First-principles data

compound	symmetry	theory	remark	net moment m per formula unit [μ_B]
Mn2Ni3Ga	P6_3/mmc, hexagonal	r2SCAN meta-GGA	-	0.00
cementite (Fe3C)	Pnma, orthorhombic	B3LYP	-	8.10
BaTi(CN2)F4	C2/m, monoclinic	r2SCANh	-	0.00
YMg4Pd	Pmma, orthorhombic	r2SCAN meta-GGA	-	0.00
NbN	P6_3/mcm, hexagonal	DFT (PBE)	-	0.00
NaMgSb	P4/nmm, tetragonal	rev-vdW-DF2	-	0.00
OsO2	P2_1/c, monoclinic	r2SCAN meta-GGA	-	0.00
MgAl10O16	R3m	HSE06 hybrid DFT	-	0.00
KFeCrO4	Cc, monoclinic	r2SCAN+U	-	3.00
Fe2AlGe	Fm-3m, cubic	r2SCAN meta-GGA	-	0.00
ZnSe2	P-42_1m, tetragonal	r2SCAN+rVV10	-	0.00
NdCoAsO	P4/nmm	DFT (PBEsol)	-	3.47
Sr24V15O60(AsO4)	R3m, rhombohedral	r2SCAN meta-GGA	-	0.00
Zr4CuPd3Al4	P2/m, monoclinic	HSE06 hybrid DFT	another spin order may be lower	4.23
rhombohedral LaNiO3	-	r2SCAN+SOC	-	1.0
BeCo2O4	P63mc	r2SCAN+U+rVV10	-	0.00
Hf2BN	Cmcm, orthorhombic	r2SCAN meta-GGA	-	0.00
Fe3Rh4Si	R-3m, rhombohedral	r2SCAN meta-GGA	-	12.35
Eu2IrH6	Fm-3m, cubic	r2SCAN meta-GGA	-	14.2
Ca5Mg12Al12	I-43m	r2SCAN meta-GGA	-	0.00
RuW2Te4	P-1, triclinic	r2SCAN+rVV10	-	0.00
Ga3Ir4As3S6	R3	r2SCAN meta-GGA	-	0.00
Cu2AsF6	C2/c	r2SCAN+U+rVV10	-	1.00
Co2Pd2Cu	I4mm, tetragonal	optPBE-vdW	another spin order may be lower	3.68